Calculated properties

Task: estimate the HSE result for triclinic BiNiO(AsO$_{4}$) [P-1, No. 2].
Answer: electronic permittivity 4.12, refractive index 2.03, birefringence 0.095, reflectance below the gap 0.116 and electronic polarisability 12.7 Å³ per formula unit

Task: estimate the r2SCAN with HSE06 band edges result for substitutional Li on the Ca site (Li$_\text{Ca}$) in orthorhombic CaZrO$_{3}$.
Answer: transition level above valence band (0/-1) 0.95 eV and transition level below conduction band (0/-1) 4.69 eV

Q: What does r2SCAN shifted to the HSE06 gap + spin-orbit coupling give for monoclinic Li$_{3}$LuI$_{6}$ [C2, No. 5]?
A: The refractive index at long wavelengths is 2.04, the electronic permittivity is 4.15, the refractive index at 589 nm is 2.10, the birefringence at long wavelengths is 0.014, the birefringence at 589 nm is 0.017 and the Abbe number is 21.

Q: What does r²SCAN give for monoclinic Ca$_{3}$Au$_{7}$Si$_{4}$ [C2/m, No. 12]?
A: The plasma frequency is 3.83 eV, the rms Fermi velocity is 5.93 ×10⁵ m/s, the resistivity times mean free path is 20.9 ×10⁻¹⁶ Ω m², the lowest plasma frequency is 2.73 eV, the highest plasma frequency is 5.01 eV and the resistivity times mean free path along best axis is 11.8 ×10⁻¹⁶ Ω m².

Task: estimate the rVV10 result for monoclinic PtSiS$_{3}$ [C2/m, No. 12].
Answer: lowest optical phonon at the zone centre (negative if imaginary) 44.75 cm⁻¹

Q: What does r²SCAN give for Ca8RhZn2 [C2/m]?
A: The electrons per atom (filled shells, Rh 4d) is 9.1, the band centre from the Fermi level (filled shells, Rh 4d) is -1.81 eV, the electrons per atom (filled shells, Zn 3d) is 10 and the band centre from the Fermi level (filled shells, Zn 3d) is -7.03 eV.

Task: estimate the r²SCAN result for tetragonal Hf$_{4}$MoPd [P4/mmm, No. 123].
Answer: calculated band gap with spin-orbit coupling 0.00 eV

Q: What does r²SCAN give for ZnSe [R3m] (-1% biaxial strain in the (0001) plane)?
A: The lowest optical phonon at the zone centre (negative if imaginary) is 43.95 cm⁻¹.

Task: estimate the r²SCAN result for monoclinic V$_{8}$Ga$_{3}$ [C2/m, No. 12].
Answer: resistivity times mean free path along worst axis 55.6 ×10⁻¹⁶ Ω m²

Q: What does HSE give for InAl5N6 [P31m]?
A: The calculated band gap is 4.39 eV.

Q: What does HSE give for tetragonal WPt$_{3}$Cu$_{2}$ [P4/mmm, No. 123]?
A: The density of states within about 0.2 eV of the Fermi level is 0.397 states/eV per atom.

Task: estimate the r²SCAN result for orthorhombic Zr$_{2}$Au$_{3}$Zn$_{5}$ [Cmc2$_{1}$, No. 36].
Answer: net moment 0.04 μB/atom

Q: What does HSE give for hexagonal CeK2F6 [P-62m]?
A: The calculated band gap is 4.44 eV.

Q: What does r2SCAN+rVV10 give for monoclinic Sn(NH$_{2}$)$_{2}$F$_{2}$ [C2/m, No. 12] (temperature: 300 K)?
A: The frequency below which heat is carried in 100 nm grains (90%) is 367 cm-1.

Task: estimate the r2SCAN+rVV10 result for monoclinic NaZnGaBr$_{4}$ [P2$_{1}$/m, No. 11].
Answer: mean electron mass 0.64 m_e

Q: What does r2SCAN + spin-orbit coupling give for orthorhombic Na$_{2}$MgSiO$_{4}$ [Pna2$_{1}$, No. 33]?
A: The valence spin splitting is 0.00 meV and the conduction spin splitting is 0.00 meV.